Simulation summary

- CaRuPtSi$_2$ (No. 119): PBEsol+DMFT γ 3.620 mJ/(mol K²)